First-principles data

Q: What does r2SCAN+rVV10 give for RbLiUS3 (Cmcm)?
A: The energy above the hull (EAH) is 0.0 meV/atom, the cohesion energy is 4.67 eV atom⁻¹, the ρ$_{calc}$ is 4.67 g/cm3 and the ΔE$_{f}$ with SOC is -1.726 eV atom⁻¹.

Task: estimate the r2SCAN+rVV10 result for CeK$_{2}$I$_{4}$Cl$_{2}$ (C2/m).
Answer: energy above the hull (EAH) 77 meV/atom, cohesion energy 3.38 eV atom⁻¹, ρ$_{calc}$ 3.83 g/cm3 and ΔE$_{f}$ with SOC -1.747 eV atom⁻¹

Task: estimate the r2SCAN+rVV10 result for Pb$_{2}$Cs$_{3}$Br$_{4}$Cl$_{3}$ (Imm2).
Answer: energy above the hull (EAH) 26 meV/atom, cohesion energy 3.24 eV atom⁻¹, ρ$_{calc}$ 4.31 g/cm3 and ΔE$_{f}$ with SOC -1.657 eV atom⁻¹

Q: What does r2SCAN+rVV10 give for RbBa4P3O (I4/mcm)?
A: The energy above the hull (EAH) is 0.0 meV/atom, the cohesion energy is 4.10 eV atom⁻¹ and the ρ$_{calc}$ is 4.63 g/cm3.